SevenNet-l3i5 (machine-learned potential) predicts that a tetragonal Sn₂NiAuBa(100) slab (P4/nmm) (7.0 Å film) has a surface energy of 0.5 J/m2.

DFT (r2SCAN) predicts that tetragonal NiFeSrAs₂ (I-4m2) has an elastic constant (C11) of 143 GPa, an elastic constant (C12) of 30.4 GPa, an elastic constant (C13) of 54.2 GPa, an elastic constant (C33) of 73.6 GPa, an elastic constant (C44) of 33.9 GPa and an elastic constant (C66) of 35.1 GPa.

DFT (r2SCAN) gives the 193Ir Mössbauer spectrum of La8Co3Ir2 (C2/m) an isomer shift against Ir metal (Ir) of 3.45 mm/s.

DFT (r2SCAN) predicts that V12PdGa3 (Pmmm) has a states at the Fermi level of 1.05 per eV per atom.

DFT (r2SCAN) predicts that ThMnAlGe (Cmcm) has a bulk modulus of 93 GPa.

hybrid DFT (HSE06) gives Al-site Si in wurtzite aluminum arsenide (remark: further charges may be stable) a transition level above valence band (+1/-1) of 2.08 eV and a transition level below conduction band (+1/-1) of 0.32 eV.

DFT (r2SCAN) predicts that M'-dysprosium tantalate has a distance to the next valence band of 0.10 eV.

DFT (r2SCAN) predicts that orthorhombic SnZnCs₂ (Cmcm) has a magnetic moment of 0.0 μB/atom.

DFT (r2SCAN) predicts that Ce6B2C3Br3 (P2/m) has a plasma frequency of 1.06 eV, a rms Fermi velocity of 1.39 ×10⁵ m/s, a resistivity times mean free path of 81.1 ×10⁻¹⁶ Ω m², a lowest plasma frequency of 0.43 eV, a highest plasma frequency of 1.65 eV and a resistivity times mean free path along best axis of 43.8 ×10⁻¹⁶ Ω m².

DFT (r2SCAN) gives the 119Sn Mössbauer spectrum of cubic SnNi₂U an isomer shift against CaSnO3 or SnO2 (Sn) of 1.55 mm/s, a quadrupole splitting (Sn) of -0.16 mm/s, a field gradient Vzz (Sn) of 1.90 ×10²¹ V/m² and a field gradient's asymmetry (Sn) of 0.00.

r2SCAN+rVV10 predicts that rhombohedral Bi₂Po₂Se (R-3m) has an energy above hull of 0.0 meV/atom, a cohesive energy of 2.81 eV/atom, a density of 8.90 g/cm³ and a formation energy with spin-orbit coupling of -0.186 eV/atom.

r2SCAN+rVV10 with HSE06 band edges predicts that 1L ZrSe₃ supported on Pd(111) (remark: the sheet didn't stay whole; this method failed a lab check: a barrier's change between two contacts, against spectra) has an electron barrier of 0.373 eV and a hole barrier of 0.85 eV.